Simulation summary

RhOF (space group Pnma, No. 62) / r²SCAN / shear modulus 35 GPa / Young's modulus 91 GPa